Calculated properties

Q: What does r²SCAN+rVV10 give for P63mc AlN(0001)A on P63/mmc MoS2(0001)?
A: The ideal work of separation is 0.79 J m-2, the minimum distance across the interface d$_{min}$ is 2.53 Å and the interface dipole barrier is 0.00 eV.

Task: estimate the r2SCAN result for As$_{3}$PSi$_{2}$Zn$_{2}$ in C2 (at 300 K).
Answer: phonon thermal conductivity 21 W m⁻¹ K⁻¹, lattice contribution to thermal conductivity in the isotopically pure limit 21 W m⁻¹ K⁻¹, lattice thermal conductivity at a grain size of 100 nm 6.5 W m⁻¹ K⁻¹, phonon thermal diffusivity D$_{ph}$ 12 mm²/s, isochoric heat capacity per unit volume 1.76 MJ/(m³ K) and specific-heat-weighted anharmonic phonon linewidth in percent of frequency 0.65

Task: estimate the r2SCAN result for Be in contact with GaSb(100).
Answer: interface energy per unit area 1.54 J m-2

Task: estimate the r2SCAN result for Sr3Ca2Ag4 in C2/m.
Answer: closest Ag–Ag contact distance 2.82 Å, NN Ca–Ag separation 3.02 Å and NN Sr–Ag separation 3.39 Å

Q: What does r2SCAN give for GeTe$_{4}$Zn$_{2}$ in I$\bar{4}$2m (+1.5% uniaxial strain along [100], other dimensions held)?
A: The theoretical energy band gap is 0.85 eV.

Q: What does r²SCAN+U give for F$_{11}$Np$_{2}$Ra in Ibam?
A: The Ra-6d N(E$_{F}$) per eV per Ra atom is 0.021, the Np-6d N(E$_{F}$) per eV per Np atom is 0.017, the Np-5f N(E$_{F}$) per eV per Np atom is 4.42 and the F-2p N(E$_{F}$) per eV per F atom is 0.13.

Task: estimate the r²SCAN and r²SCAN+rVV10 result for Ag2InAlTe4 in I-4 (remark: signs depend on the cell's orientation).
Answer: r41 (electronic contribution) 5.13 pm/V, r63 (electronic contribution) 5.14 pm/V, r13 (electronic contribution) 1.35 pm/V and r51 (electronic contribution) 1.35 pm/V

Task: estimate the r²SCAN+rVV10 result for C$_{4}$H$_{4}$N$_{2}$O$_{2}$ in Pbca.
Answer: E(VB) − E(VB−1) 0.00 eV

Task: estimate the r²SCAN+rVV10 result for a film of ZrGe$_{2}$(010) on BiOBr(001).
Answer: minimum distance across the interface d$_{min}$ 2.79 Å

Task: estimate the r²SCAN+rVV10 result for MoS$_{8}$V$_{3}$ in Cm.
Answer: shear elastic modulus 33.4 GPa, Young's modulus 82.7 GPa, Poisson's ratio σ 0.24, volumetric mass density 3.98 g/cc, bulk modulus (K) 38.0 GPa and elastic anisotropy (universal index) 5.0

Task: estimate the r²SCAN+rVV10 with HSE06 band edges result for nickel at an interstitial site in tungstenite (tungsten(IV) sulfide) in P6$_{3}$/mmc (remark: further charges may be stable).
Answer: (+1/0) CTL above the VBM 0.10 eV and (+1/0) CTL below the CBM 1.47 eV

Q: What does r²SCAN+rVV10 give for O$_{7}$Sb$_{2}$Te$_{2}$ in C2/m?
A: The NN Te–O separation is 1.89 Å and the NN Sb–O separation is 2.06 Å.